Calculated properties

Crystal; Symmetry; Functional; Result; measured
Y6Si5; Ibam; r2SCAN meta-GGA; "energy above hull 116 meV/atom; cohesive energy 5.11 eV/atom; states at Fermi level 0.49 per eV per atom; unenhanced Sommerfeld coefficient 12.8 mJ/(mol K²); density 4.27 g/cm³"; -
Ti2Mn2IrPtAl2; P-4m2, No. 115; r2SCAN meta-GGA; "energy above hull 28 meV/atom; cohesive energy 5.21 eV/atom; states at Fermi level 0.38 per eV per atom; unenhanced Sommerfeld coefficient 7.12 mJ/(mol K²); density 9.55 g/cm³; formation energy with spin-orbit coupling -0.730 eV/atom"; -
Li3CeZr2S6; C2/m, No. 12; r2SCAN meta-GGA; "energy above hull 66 meV/atom; cohesive energy 4.96 eV/atom; states at Fermi level 0.53 per eV per atom; unenhanced Sommerfeld coefficient 15.0 mJ/(mol K²); density 3.87 g/cm³"; -
CsPbFe2Cl8; P-1, No. 2; r2SCAN+U+rVV10; "energy above hull 102 meV/atom; states at Fermi level 0.63 per eV per atom; unenhanced Sommerfeld coefficient 17.8 mJ/(mol K²); density 3.29 g/cm³; formation energy with spin-orbit coupling -1.300 eV/atom"; -
La2Ni3Al9; C2/c, No. 15; r2SCAN meta-GGA; "energy above hull 90 meV/atom; cohesive energy 4.39 eV/atom; states at Fermi level 0.41 per eV per atom; unenhanced Sommerfeld coefficient 13.4 mJ/(mol K²); density 4.92 g/cm³"; -
ScPt2Ag; P4/mmm, No. 123; r2SCAN meta-GGA; "energy above hull 45 meV/atom; cohesive energy 5.43 eV/atom; states at Fermi level 0.17 per eV per atom; unenhanced Sommerfeld coefficient 1.56 mJ/(mol K²); density 13.83 g/cm³; formation energy with spin-orbit coupling -0.841 eV/atom"; -
BaAu2Zn5; Immm, No. 71; r2SCAN meta-GGA; "energy above hull 84 meV/atom; cohesive energy 2.35 eV/atom; states at Fermi level 0.42 per eV per atom; unenhanced Sommerfeld coefficient 7.84 mJ/(mol K²); density 8.89 g/cm³; formation energy with spin-orbit coupling -0.332 eV/atom"; -
In3Ga8Sn; P3m1, No. 156; r2SCAN meta-GGA; "energy above hull 141 meV/atom; cohesive energy 2.62 eV/atom; states at Fermi level 0.38 per eV per atom; unenhanced Sommerfeld coefficient 10.7 mJ/(mol K²); density 6.72 g/cm³; formation energy with spin-orbit coupling 0.143 eV/atom"; -
Sc8RhGa3; P63mc; r2SCAN meta-GGA; "energy above hull 0.0 meV/atom; cohesive energy 4.46 eV/atom; states at Fermi level 0.14 per eV per atom; unenhanced Sommerfeld coefficient 4.0 mJ/(mol K²); density 4.55 g/cm³"; -
Mg2HfRh3; P-3m1, No. 164; r2SCAN meta-GGA; "energy above hull 5 meV/atom; cohesive energy 5.15 eV/atom; states at Fermi level 0.28 per eV per atom; unenhanced Sommerfeld coefficient 3.96 mJ/(mol K²); density 9.55 g/cm³; formation energy with spin-orbit coupling -0.799 eV/atom"; -
Y2ZrCo; Pnma; r2SCAN meta-GGA; "energy above hull 138 meV/atom; cohesive energy 4.69 eV/atom; states at Fermi level 1.08 per eV per atom; unenhanced Sommerfeld coefficient 10.16 mJ/(mol K²); density 5.68 g/cm³"; -
BiPtTe; P3m1, No. 156; r2SCAN+rVV10; "energy above hull 12 meV/atom; cohesive energy 4.08 eV/atom; states at Fermi level 0.46 per eV per atom; unenhanced Sommerfeld coefficient 3.24 mJ/(mol K²); density 11.4 g/cm³; formation energy with spin-orbit coupling -0.318 eV/atom"; BiPtTe (maslovite, Pa-3): density = 11.81 g/cm³